First-principles data

Mobile electrons in TbH2Br (space group R-3m) was studied in r²SCAN + SOC, where its Seebeck coefficient at 900 K and a carrier concentration of 1e+18 cm⁻³ equals -792 μV K⁻¹, its Seebeck coefficient at 900 K and a carrier concentration of 1e+19 cm⁻³ equals -594 μV K⁻¹, its Seebeck coefficient at 900 K and a carrier concentration of 1e+20 cm⁻³ equals -397 μV K⁻¹ and its Seebeck coefficient at 900 K and a carrier concentration of 1e+21 cm⁻³ equals -207 μV K⁻¹. Within r²SCAN+U, MgMoO4 (space group P21/m) is found to have a B_0 of 59 GPa.